Simulation summary

Task: estimate the HSE result for BiNiPoO6 in #163.
Answer: computed minimum direct band gap 0.79 eV

Q: What does HSE give for C20H14N4O4 in #2?
A: The computed minimum direct band gap is 2.41 eV and the computed band gap in the presence of spin-orbit coupling is 2.23 eV.